{"formula": "Mg2GeSe4", "sg": "Fd-3m", "xc": "PBEsol", "lowest optical phonon at the zone centre (negative if imaginary) [cm⁻¹]": 52.09}
{"formula": "ZnPd2Cu", "sg": "Fm-3m", "case": "-0.8% biaxial strain in the (110) plane", "xc": "PBEsol", "lowest optical phonon at the zone centre (negative if imaginary) [cm⁻¹]": 161.2}
{"formula": "Mn2IrB2", "sg": "Cmmm", "xc": "PBEsol", "lowest optical phonon at the zone centre (negative if imaginary) [cm⁻¹]": 129.1}
{"formula": "Zr2Pt2GeSn", "sg": "R3m", "xc": "SevenNet-0 (machine-learned potential)", "lowest optical phonon at the zone centre (negative if imaginary) [cm⁻¹]": 47.19}
{"formula": "LiRuSb2O6", "sg": "R3", "xc": "SevenNet-l3i5 (machine-learned potential)", "remark": "doubtful: it relaxed to a cell whose proportions differ from the given one's by over 8%", "lowest optical phonon at the zone centre (negative if imaginary) [cm⁻¹]": 124.2}
{"formula": "Li2H6PtO6", "sg": "P-3", "case": "-1.5% biaxial strain in the (0001) plane", "xc": "rVV10", "lowest optical phonon at the zone centre (negative if imaginary) [cm⁻¹]": 166.2}
{"formula": "WReS4", "sg": "P-6m2", "xc": "r2SCAN+D3(BJ)", "lowest optical phonon at the zone centre (negative if imaginary) [cm⁻¹]": 27.44}
{"formula": "Hf3SnC", "sg": "Pm-3m", "xc": "PBEsol", "lowest optical phonon at the zone centre (negative if imaginary) [cm⁻¹]": 108.6}
{"formula": "BaSe2S", "sg": "Cc", "xc": "PBEsol", "lowest optical phonon at the zone centre (negative if imaginary) [cm⁻¹]": 32.46, "mean electronic relative permittivity": 7.834, "long-wavelength refractive index (mean over directions)": 2.799}
{"formula": "Ga3NAs2", "sg": "P3m1", "case": "+2.4% biaxial strain in the (10-10) plane", "xc": "LDA", "lowest optical phonon at the zone centre (negative if imaginary) [cm⁻¹]": 57.29}
{"formula": "LaCo2Ge2", "sg": "I4/mmm", "xc": "MACE-MPA-0 (machine-learned potential)", "lowest optical phonon at the zone centre (negative if imaginary) [cm⁻¹]": 94.42}
{"formula": "IrCo2PdGa4", "sg": "R-3m", "xc": "PBEsol", "lowest optical phonon at the zone centre (negative if imaginary) [cm⁻¹]": 64.65}
{"formula": "ScGaZnO4", "sg": "R3m", "case": "same cell size and shape as InGaZnO4", "xc": "r2SCAN", "lowest optical phonon at the zone centre (negative if imaginary) [cm⁻¹]": 106.4, "mean electronic relative permittivity": 4.081, "long-wavelength refractive index (mean over directions)": 2.020, "birefringence (extraordinary less ordinary index)": -0.026}
{"formula": "B4PNSb2", "sg": "Pmm2", "xc": "PET-MAD-S 1.6 (machine-learned potential)", "lowest optical phonon at the zone centre (negative if imaginary) [cm⁻¹]": -381.0}
{"formula": "YSi2TaO8", "sg": "I-4m2", "xc": "r2SCAN+D3(BJ)", "lowest optical phonon at the zone centre (negative if imaginary) [cm⁻¹]": 116.7, "mean electronic relative permittivity": 3.869, "long-wavelength refractive index (mean over directions)": 1.967, "birefringence (extraordinary less ordinary index)": 0.081}
{"formula": "AgMg2AlO4", "sg": "I-42m", "xc": "r2SCAN", "lowest optical phonon at the zone centre (negative if imaginary) [cm⁻¹]": 98.85}
{"formula": "rutile vanadium(IV) oxide", "sg": "P4_2/mnm", "case": "+0.75% equibiaxial strain in (110)", "xc": "SevenNet-0 (machine-learned potential)", "lowest optical phonon at the zone centre (negative if imaginary) [cm⁻¹]": -88.20}
{"formula": "InGaY2N4", "sg": "R3m", "case": "+3.6% axial strain along [11-20] at fixed cross-section", "xc": "PBEsol", "lowest optical phonon at the zone centre (negative if imaginary) [cm⁻¹]": 51.17}
{"formula": "BaZnO2 (barium zinc oxide)", "sg": "P3_121", "case": "-3% uniaxial strain parallel to [1-100]", "xc": "PET-MAD-S 1.6 (machine-learned potential)", "lowest optical phonon at the zone centre (negative if imaginary) [cm⁻¹]": 75.15}
{"formula": "In2AlAs2Sb", "sg": "P-3m1", "xc": "PET-OMat-S (machine-learned potential)", "lowest optical phonon at the zone centre (negative if imaginary) [cm⁻¹]": 55.79}
{"formula": "InGa2Al2P5", "sg": "Imm2", "xc": "GFN1-xTB (tight binding)", "lowest optical phonon at the zone centre (negative if imaginary) [cm⁻¹]": 55.36}
{"formula": "Pd7Hg", "sg": "Fm-3m", "xc": "r2SCAN", "lowest optical phonon at the zone centre (negative if imaginary) [cm⁻¹]": 78.73}
{"formula": "TiNbMoP3", "sg": "R3", "xc": "r2SCAN", "lowest optical phonon at the zone centre (negative if imaginary) [cm⁻¹]": 199.0}
{"formula": "SrCdAsI", "sg": "R-3m", "case": "-2% biaxial strain in the (0001) plane", "xc": "rVV10", "lowest optical phonon at the zone centre (negative if imaginary) [cm⁻¹]": 27.29}
{"formula": "LaPd2Sn", "sg": "R-3m", "xc": "PBEsol", "lowest optical phonon at the zone centre (negative if imaginary) [cm⁻¹]": 56.11}
{"formula": "W2InGaO8", "sg": "Imm2", "xc": "MACE-MPA-0 (machine-learned potential)", "lowest optical phonon at the zone centre (negative if imaginary) [cm⁻¹]": 76.16}
{"formula": "In4S2Te3Se", "sg": "P1", "case": "-2% equibiaxial strain in (010)", "xc": "r2SCAN", "lowest optical phonon at the zone centre (negative if imaginary) [cm⁻¹]": 34.14}
{"formula": "3R-copper(I) gallium oxide", "xc": "PBEsol", "lowest optical phonon at the zone centre (negative if imaginary) [cm⁻¹]": 130.5}
{"formula": "NbMoB2", "sg": "Pmc2_1", "xc": "PET-OMat-S (machine-learned potential)", "lowest optical phonon at the zone centre (negative if imaginary) [cm⁻¹]": 172.3}
{"formula": "ScPtPdIn", "sg": "F-43m", "case": "-1.2% equibiaxial strain in (111)", "xc": "HSE06", "lowest optical phonon at the zone centre (negative if imaginary) [cm⁻¹]": 76.43}
{"formula": "L12 NbRh3", "xc": "WC", "lowest optical phonon at the zone centre (negative if imaginary) [cm⁻¹]": 151.5}
{"formula": "CoPtCu10", "sg": "C2/m", "case": "under 3 GPa pressure", "xc": "PBEsol", "lowest optical phonon at the zone centre (negative if imaginary) [cm⁻¹]": 99.90}